With vdW-DF2, we obtain for orthorhombic Pd$_3$Sn (space group Pmmn) a volume of the unit cell (8 atoms) of 146.1 Å³.
Calculations on cubic BaSrPb$_2$O$_6$ (space group Fm$\bar{3}$m) with DFT-LDA yield a volume of the unit cell of 598.0 Å³ and a number of formula units Z of 4.
With DFT-LDA, we obtain for orthorhombic Cd$_3$HgS$_4$ (space group Amm2) a volume of the unit cell of 398.0 Å³ and a number of formula units Z of 2.
Calculations on trigonal In$_2$PAs (space group P3m1) with GFN1-xTB (tight binding) yield a volume of the unit cell of 109.0 Å³ and a number of formula units Z of 1.
With r²SCAN+D4, we obtain for orthorhombic ScHSe$_2$ (space group Cmc2$_1$) a volume of the unit cell of 365.6 Å³, a number of atoms in the cell of 16 and a volume per atom of 22.85 Å³.
Calculations on ScGeSbTe4 (space group F222) with PET-OMat-S (machine-learned potential) yield a volume of the unit cell of 862.1 Å³ and a number of atoms in the cell of 28.
Calculations on trigonal LiInMo$_3$O$_8$ (space group P3m1) with r²SCAN+U yield a volume of the unit cell of 143.4 Å³ and a number of atoms in the cell of 13.
With DFT (PBEsol), we obtain for rhombohedral RuFe$_3$Sn$_4$ (space group R3) a volume of the unit cell (hexagonal axes) of 383.8 Å³, a number of atoms in the cell of 24 and a volume per atom of 15.99 Å³.
Calculations on half-Heusler HfRhAs (space group F-43m) with r²SCAN+rVV10 yield a volume of the unit cell (Z = 4) of 218.9 Å³.
Calculations on Sb2STeSe (space group P2/m, no. 10) with rVV10 yield a volume of the unit cell of 291.2 Å³, a number of atoms in the cell of 10 and a volume per atom of 29.12 Å³.
With PET-OMAD-S (machine-learned potential), we obtain for InGaAs2 (space group I-42d) a volume of the unit cell of 405.4 Å³ and a number of formula units Z of 4.
Calculations on rhombohedral Ca$_3$CoNiO$_6$ (space group R$\bar{3}$c) with PBE+U yield a volume of the unit cell (hexagonal axes, 66 atoms) of 760.3 Å³ and a volume per atom of 11.52 Å³.
With DFT (PBEsol), we obtain for Y6C2N (space group C2/m) a volume of the unit cell of 387.2 Å³, a number of formula units Z of 2 and a volume per atom of 21.51 Å³.
With r2SCAN meta-GGA, we obtain for tetragonal titanium trialuminide (TiAl$_3$) (space group I4/mmm) a volume of the unit cell of 498.9 Å³ and a number of atoms in the cell of 32.
Calculations on rhombohedral Na$_3$Tl$_3$MnBr$_8$ (space group R$\bar{3}$m) with r²SCAN+U+rVV10 yield a volume of the unit cell (hexagonal axes, 45 atoms) of 1417 Å³.
Calculations on rhombohedral K$_2$BrCl (space group R$\bar{3}$m) with HSEsol yield a volume of the unit cell (hexagonal axes) of 392.0 Å³, a number of formula units Z of 3 and a volume per atom of 32.67 Å³.
Calculations on CdSb2 (space group P-3m1) with OFR2 yield a volume of the unit cell of 81.78 Å³, a number of formula units Z of 1 and a volume per atom of 27.26 Å³.
Calculations on GeSc2Se2Te2 (space group Imm2) with DFT (PBE) yield a volume of the unit cell of 374.2 Å³ and a number of atoms in the cell of 14.
With PET-MAD-S 1.6 (machine-learned potential), we obtain for tetragonal Ca$_4$Ru$_4$B$_3$C (space group I4mm) a volume of the unit cell of 477.5 Å³ and a number of formula units Z of 2.
Calculations on PtGaGeSe6 (space group Cm, no. 8) with r²SCAN+D4 yield a volume of the unit cell (Z = 2) of 383.9 Å³.
Calculations on trigonal Na$_2$MnN$_2$ (space group P$\bar{3}$m1) with DFT (PBEsol) yield a volume of the unit cell (Z = 1) of 66.92 Å³.
With DFT-LDA, we obtain for hexagonal ZnMoN$_2$ (space group P6$_3$/mmc) a volume of the unit cell of 75.86 Å³ and a number of atoms in the cell of 8.
Calculations on C6H7NSe3 (space group P21/m) with r²SCAN+D3(BJ) yield a volume of the unit cell (34 atoms) of 439.3 Å³.
Calculations on cubic NaAg$_3$HfS$_4$ (space group P$\bar{4}$3m) with AM05 yield a volume of the unit cell (Z = 1) of 221.1 Å³.